Crystal, Symmetry, Method, Remark, Result
Sr2CuWO6, I4/mmm, r2SCAN+U, -, unit cell volume (Z = 2) 250.2 Å³
ZrSnSe4, Imm2, rev-vdW-DF2, -, unit-cell volume 313.9 Å³; number of formula units Z 2
Sc2SSe2, "R-3m, #166", PET-OMAD-S+D3(BJ) (machine-learned potential), -, conventional cell volume (hexagonal axes) 309.4 Å³; number of atoms in the cell 15
Ni2FeMgC, "P4/mmm, #123", r2SCAN, doubtful, unit cell volume 55.92 Å³; number of atoms in the cell 5